Calculated properties

Co6OF11 (P1) by HSE06 -> computed band gap 2.75 eV
GdOCl (P4/nmm) by HSE06 -> computed band gap 6.15 eV
RbZnAuS$_{2}$ (#67) by HSE06 -> computed band gap 2.58 eV
CaTiSe$_{3}$ (#194) by r2SCAN+rVV10 -> computed band gap 0.00 eV
Ta$_{2}$O$_{5}$ (#59), +1% uniaxial strain along [100], other dimensions held by EV93 -> computed band gap 2.44 eV; vs lab value: unstrained Ta2O5 (phase not stated): band gap 4.0 eV (approximate)
AuGa, (10$\bar{1}$0)-oriented film, about 10 Å thick, with In for the outermost Ga by BEEF-vdW -> computed band gap 0.00 eV
TiMo(PO$_{4}$)$_{3}$ (#161) by r²SCAN -> computed band gap 0.20 eV
Ba$_{2}$Pd$_{4}$Si$_{3}$ (#64) by r²SCAN -> computed band gap 0.00 eV
Cd4Te3S (Pmn21) by HSE06 -> computed band gap 1.64 eV
MgZn$_{5}$S$_{3}$Se$_{3}$ (#156), on the lattice of CdZn5S3Se3 by mBJ -> computed band gap 2.92 eV
CdZn$_{3}$Al$_{8}$S$_{16}$ (#160) by r²SCAN -> computed band gap 2.92 eV
Zr2SiAsSeS (P-4m2) by r²SCAN -> computed band gap 0.00 eV
Nb$_{4}$Cd$_{3}$ (#139) by PBEsol -> computed band gap 0.00 eV
N-phase NaNbO$_{3}$ by r²SCAN -> computed band gap 3.31 eV; vs lab value: NaNbO3 (Pbcm): band gap 3.4 eV (photoconductivity)
Ca3RhPd2 (Cmmm) by r²SCAN -> computed band gap 0.00 eV
Ni3PdZn4As4 (P-43m) by LDA -> computed band gap 0.00 eV